MnInBr3 (Pnma) by r²SCAN+U -> total magnetic moment 0.00 μB per formula unit
Li2CuF4 (P21/c) by PBE+D3(BJ) (remark: other calculations of this phase find no net moment) -> total magnetic moment 1.00 μB per formula unit
TaFeIr2 (I-4m2) by PBEsol+SOC (remark: not the ground state) -> total magnetic moment 2.13 μB per formula unit
Nb13Pt3 (Fm-3) by r2SCAN meta-GGA -> total magnetic moment 0.00 μB per formula unit
FeCoB2 (I-4m2) by DFT (PBE) -> total magnetic moment 1.65 μB per formula unit
alpha-MnAs (P63/mmc) by r2SCAN meta-GGA -> total magnetic moment 3.65 μB per formula unit
Sc12Ni5Zn (Immm) by r2SCAN meta-GGA -> total magnetic moment 0.00 μB per formula unit
Ir3Co4Ru (Cm) by r2SCAN meta-GGA (remark: another spin order may be lower) -> total magnetic moment 10.36 μB per formula unit